According to HSE06, BaRaSe$_2$ (R$\bar{3}$m, #166) has a density of 5.675 g/cm³, a mean distance to the nearest neighbour of 3.350 Å, a lattice constant a of 4.759 Å, a lattice constant c of 23.33 Å and a mean distance from the Ba site to its 6 nearest neighbours of 3.334 Å.